Computed values

PBEsol run on InAl3P2Sb2 (Cm), +2% biaxial strain in the (001) plane, other dimensions held finished: lowest optical phonon at the zone centre (negative if imaginary) = 53.60 cm⁻¹
HSE06 run on NaAgIn₂S₄ (No. 82) finished: lowest optical phonon at the zone centre (negative if imaginary) = 51.14 cm⁻¹